First-principles data

r²SCAN gives Y6MnSi2S14 (space group P3) a C$_V$,m at 50 K of 110 J/(mol K), a C$_V$,m at 100 K of 288 J/(mol K), a C$_V$,m at 200 K of 453 J/(mol K), a C$_V$,m at 298 K of 511 J/(mol K), a C$_V$,m at 600 K of 557 J/(mol K) and a C$_V$,m at 1000 K of 568 J/(mol K).